Calculations on trigonal O6SrTc2 in P-31m (double counting: following, kelvin: 600) with PBEsol+DMFT at 600 K yield a spectral weight on magnetic ions normalised to the total at the poorer edge of the DMFT energy gap, assigned 0 if there is no gap or a broad band sets it of 0.0 % and an electronic heat capacity coefficient by DMFT of 55.8 mJ/(mol K²).
With PBEsol+DMFT at 600 K with a fixed double counting, we obtain for rhombohedral NaSe2Ti in R-3m (double counting: fixed, kelvin: 600) a spectral weight on magnetic ions normalised to the total at the poorer edge of the DMFT energy gap, assigned 0 if there is no gap or a broad band sets it of 0.0 % and an electronic heat capacity coefficient by DMFT of 18.8 mJ/(mol K²).
With PBEsol+DMFT at 600 K, we obtain for cubic Na2O4Tc in Fd-3m (double counting: following, kelvin: 600) a spectral weight on magnetic ions normalised to the total at the poorer edge of the DMFT energy gap, assigned 0 if there is no gap or a broad band sets it of 0.0 % and an electronic heat capacity coefficient by DMFT of 36.4 mJ/(mol K²).
Calculations on cubic Co4LiO8 in F-43m (double counting: following, kelvin: 600) with PBEsol+DMFT at 600 K yield a spectral weight on magnetic ions normalised to the total at the poorer edge of the DMFT energy gap, assigned 0 if there is no gap or a broad band sets it of 0.0 % and an electronic heat capacity coefficient by DMFT of 100 mJ/(mol K²).
With PBEsol+DMFT at 600 K with a fixed double counting, we obtain for orthorhombic KNi4Se4 in Cmmm (double counting: fixed, kelvin: 600) a spectral weight on magnetic ions normalised to the total at the poorer edge of the DMFT energy gap, assigned 0 if there is no gap or a broad band sets it of 0.0 % and an electronic heat capacity coefficient by DMFT of 47.7 mJ/(mol K²).
Calculations on cubic HSnTi3 in Pm-3m (double counting: fixed, kelvin: 600) with PBEsol+DMFT at 600 K with a fixed double counting yield a spectral weight on magnetic ions normalised to the total at the poorer edge of the DMFT energy gap, assigned 0 if there is no gap or a broad band sets it of 0.0 % and an electronic heat capacity coefficient by DMFT of 22.5 mJ/(mol K²).
With PBEsol+DMFT at 600 K with a fixed double counting, we obtain for trigonal NaNi2S2 in P-3m1 (double counting: fixed, kelvin: 600) a spectral weight on magnetic ions normalised to the total at the poorer edge of the DMFT energy gap, assigned 0 if there is no gap or a broad band sets it of 0.0 % and an electronic heat capacity coefficient by DMFT of 17.5 mJ/(mol K²).
With PBEsol+DMFT at 600 K with a fixed double counting, we obtain for cubic CoNiP in F-43m (double counting: fixed, kelvin: 600) a spectral weight on magnetic ions normalised to the total at the poorer edge of the DMFT energy gap, assigned 0 if there is no gap or a broad band sets it of 0.0 % and an electronic heat capacity coefficient by DMFT of 6.0 mJ/(mol K²).
Calculations on monoclinic CoFe2NiSe8 in P21/c (double counting: fixed, kelvin: 600) with PBEsol+DMFT at 600 K with a fixed double counting yield a spectral weight on magnetic ions normalised to the total at the poorer edge of the DMFT energy gap, assigned 0 if there is no gap or a broad band sets it of 0.0 % and an electronic heat capacity coefficient by DMFT of 50 mJ/(mol K²).
With PBEsol+DMFT at 600 K, we obtain for monoclinic lithium rhodate(IV) (Li2RhO3) in C2/m (double counting: following, kelvin: 600) a spectral weight on magnetic ions normalised to the total at the poorer edge of the DMFT energy gap, assigned 0 if there is no gap or a broad band sets it of 0.0 % and an electronic heat capacity coefficient by DMFT of 30.6 mJ/(mol K²).
Calculations on Co2VO6 in P42/mnm (double counting: following, kelvin: 600) with PBEsol+DMFT at 600 K yield a spectral weight on magnetic ions normalised to the total at the poorer edge of the DMFT energy gap, assigned 0 if there is no gap or a broad band sets it of 0.0 % and an electronic heat capacity coefficient by DMFT of 24.3 mJ/(mol K²).
Calculations on LiTiO2 in I41/amd (double counting: following, kelvin: 600) with PBEsol+DMFT at 600 K yield a spectral weight on magnetic ions normalised to the total at the poorer edge of the DMFT energy gap, assigned 0 if there is no gap or a broad band sets it of 0.0 % and an electronic heat capacity coefficient by DMFT of 4.4 mJ/(mol K²).